First-principles data

According to r²SCAN+rVV10, FrCl3 in Pnma, orthorhombic has an energy above the ground-state hull of 0.0 meV/atom, a D_calc of 4.00 g cm⁻³ and a formation energy per atom including spin-orbit coupling of -1.294 eV per atom.
At the r²SCAN+rVV10 level, TaSb2(20-1) deposited on SrSe(100) (remark: this method failed a lab check: work of separation) shows a work of separation of 0.44 J/m2.
At the HSE06 with spin-orbit coupling level, LiCa5BiS2F10 in I4mm, tetragonal shows a HSE06+SOC band gap of 0.56 eV, a spin splitting at the top of the valence band with the HSE06 hybrid functional of 286 meV, a coefficient of the k-linear term in the valence-band-edge spin splitting calculated with HSE06 of 4.61 eV Å, a HSE06 Rashba fraction of the VBM spin texture of 99 %, a fraction of the valence-band-edge spin texture along a single axis (HSE06) of 61 % and a HSE06-calculated overall uniaxial share of spin polarisation at the valence band edge of 50 %.
At the r²SCAN+U+rVV10 level, CdI2-type MnI2 (T = 300 K) shows a κL ∥ a (within one 100 nm grain) of 2.1 W m⁻¹ K⁻¹, an intragrain lattice thermal conductivity along b for a grain size of 100 nm of 2.1 W m⁻¹ K⁻¹ and a κL ∥ c (within one 100 nm grain) of 0.39 W m⁻¹ K⁻¹.
At the r²SCAN+rVV10 with HSE06 band edges level, Sn(In) in Ag2In2Se3S in C2, monoclinic (in the growth regime where the defect forms most readily) shows a formation energy at the VBM for charge state +1 of -0.33 eV and a formation energy at the VBM for charge state 0 of 0.82 eV.
At the r2SCAN level, the (001) surface plane of Sc3MgAg4 in P4/mmm, tetragonal shows a specific surface energy of 1.06 J/m2.
At the r²SCAN with spin–orbit coupling level, holes in CsSrF3 in Pm-3m shows a peak thermoelectric power factor per relaxation time at 300 K of 65 ×10¹⁰ W/(m K² s), a peak thermoelectric power factor per relaxation time at 600 K of 67 ×10¹⁰ W/(m K² s) and a peak thermoelectric power factor per relaxation time at 900 K of 59 ×10¹⁰ W/(m K² s).
At the r2SCAN level, Rh in R-3m shows a NN Rh–Rh separation of 2.68 Å.
At the r2SCAN level, Sr4ZnSi3 in Pmm2, orthorhombic shows an ε2^inter(0.5 eV) of 17, an ε2^inter(0.75 eV) of 14, an ε2^inter(1 eV) of 17, an ε2^inter(1.25 eV) of 12, an ε2^inter(1.5 eV) of 14 and an ε2^inter(2 eV) of 10.
According to r2SCAN, the (103) surface of rorisite (CaClF) in P4/nmm (ending in CaCl over F, from the bulk band edges) has a surface IP of 7.41 eV.
At the r2SCAN level, K2IrAgH6 in P-3m1, trigonal shows a calculated energy band gap of 3.06 eV.
According to r2SCAN, HfTi2Bi in P4/mmm, tetragonal has a number of electrons in occupied 6p states per Bi atom of 3.7 and a barycentre of the filled part of the Bi 6p band referenced to the Fermi energy of -3.55 eV.
At the r2SCAN level, Sr2PtO3 in Immm shows a modulus of rigidity (G) of 64.2 GPa, an elastic modulus of 162 GPa, a lateral contraction ratio ν of 0.26, a D_calc of 7.59 g cm⁻³, an incompressibility K of 106 GPa and a Ranganathan–Ostoja-Starzewski anisotropy index of 1.4.
According to r2SCAN, ZnAl2SeS3 in P1 has a single-crystal elastic constant C44 of 43.6 GPa, a single-crystal elastic constant C55 of 43.5 GPa, a single-crystal elastic constant C66 of 42.2 GPa, a single-crystal elastic constant C14 of 0.3 GPa, a single-crystal elastic constant C15 of -2.9 GPa and a single-crystal elastic constant C16 of 2.5 GPa.
According to r2SCAN, Sc2FeZn in P4/mmm, tetragonal has a total magnetic moment per atom of 0.30 μB per atom.
According to HSE06, rock-salt SmBi (remark: 4f levels left out) has a calculated energy band gap of 0.00 eV.